First-principles data

crystal & symmetry & theory & result \\
\hline
MgTe$_4$Zn$_3$ & P-43m, #215 & LDA & conventional cell volume 233.6 Å³; number of formula units Z 1 \\
AuBiF$_4$ & I4$_1$/amd, #141 & HSE06 & conventional cell volume (24 atoms) 380.0 Å³; volume per atom 15.83 Å³ \\
AlBN$_2$ & P-6m2, #187 & rVV10 & conventional cell volume 50.30 Å³; number of atoms in the cell 4 \\
C$_4$Si$_3$Ti & P3m1, #156 & PBE & conventional cell volume (Z = 1) 89.66 Å³ \\